Calculations on B on Al's site next to a vacancy of Al in wurtzite AlN in P63mc with HSE06 (remark: B_Al–v_Al can rearrange into a lower defect; v_Al can rearrange into a lower defect) yield an association energy (positive if bound) for Fermi energy at mid-gap of 0.45 eV, an association energy (positive if bound) for Fermi energy at the conduction band edge of 0.31 eV and an association energy (positive if bound) for neutral pair from neutral constituents of 0.51 eV.
With r2SCAN, we obtain for a vacancy of N next to interstitial H in BN in F-43m (remark: the atom fills the vacancy; v_N–H_i can rearrange into a lower defect; v_N can rearrange into a lower defect) an association energy (positive if bound) for (Va_N-Hᵢ)²⁺ from Va_N⁺ + Hᵢ⁺ of 3.31 eV.
Calculations on a complex of interstitial fluorine and a substitutional hafnium impurity at the zirconium site in monoclinic zirconium oxide with r2SCAN (remark: Hf_Zr–F_i can rearrange into a lower defect; F_i can rearrange into a lower defect) yield an association energy (positive if bound) for (Hf_Zr-Fᵢ)⁻ from Hf_Zr⁰ + Fᵢ⁻ of 0.00 eV.
With HSE06, we obtain for a complex of a vacant silicon site and a substitutional magnesium impurity at the silicon site in 4H-carborundum in P6₃mc, no. 186 (remark: Mg_Si–v_Si(-1) can rearrange into a lower defect; the host may rearrange around Mg_Si–v_Si(-1); Mg_Si–v_Si can rearrange into a lower defect; v_Si can rearrange into a lower defect) an association energy (positive if bound) for (Mg_Si-Va_Si)⁻ from Mg_Si⁻ + Va_Si⁰ of 0.37 eV.
With HSE06, we obtain for Sc on Hf's site next to Ti on Hf's site in HfO2 in Pca21 an association energy (positive if bound) for Fermi energy at mid-gap of 0.10 eV and an association energy (positive if bound) for neutral pair from neutral constituents of 0.11 eV.
Calculations on a complex of a substitutional sulfur impurity at the oxygen site and a substitutional carbon impurity at the oxygen site in α-quartz silicon dioxide in P3₂21, no. 154 with HSE06 (remark: C_O–S_O(+3) may not be converged) yield an association energy (positive if bound) for (C_O-S_O)³⁺ from C_O²⁺ + S_O⁺ of 0.73 eV.
Calculations on a complex of interstitial lithium and a substitutional cadmium impurity at the gallium site in wurtzite gallium(III) nitride with HSE06 yield an association energy (positive if bound) for (Cd_Ga-Liᵢ)⁺ from Cd_Ga⁰ + Liᵢ⁺ of 0.16 eV and an association energy (positive if bound) for (Cd_Ga-Liᵢ)⁰ from Cd_Ga⁻ + Liᵢ⁺ of 0.61 eV.